Calculations on YNdCa₂Li₂F₁₂ (space group P3, #143) with DD-r2SCANH (remark: 4f levels left out) yield a computed bandgap energy of 13.55 eV.

Calculations on PbCa (space group P4/mmm, #123) with r2SCAN+rVV10 yield a computed bandgap energy of 0.00 eV.

Calculations on EuWO4 (space group I41/a) with HSE06, corrected for spin-orbit coupling yield a computed bandgap energy of 2.01 eV.

Calculations on Sc₂SnSe₂Te₂ (space group C2, #5) (ordered variant in C2) with LC-ωPBE yield a computed bandgap energy of 5.21 eV.